Simulation summary

orthorhombic MgCuH3F (space group #38)
functional: r2SCAN
cell volume V (Z = 2): 119.0 Å³

LaAgAl2 (space group R-3m)
functional: r2SCAN
cell volume (hexagonal axes): 764.6 Å³
number of formula units Z: 9

monoclinic Na2UHf2Se6 (space group #12)
functional: r2SCAN+rVV10
unit-cell volume (22 atoms): 551.3 Å³
volume per atom: 25.06 Å³

monoclinic Bi2O5 (space group #15)
functional: r2SCAN+rVV10
conventional cell volume (Z = 4): 371.6 Å³